| formula | space group | theory | energy above hull [meV/atom] | cohesive energy [eV/atom] | states at Fermi level [per eV per atom] | unenhanced Sommerfeld coefficient [mJ/(mol K²)] | density [g/cm³] | formation energy with spin-orbit coupling [eV/atom] |
|---|---|---|---|---|---|---|---|---|
| Ga2GePo | I-42d | r2SCAN+rVV10 | 6 | 3.26 | 0.001 | 0.012 | 6.36 | -0.073 |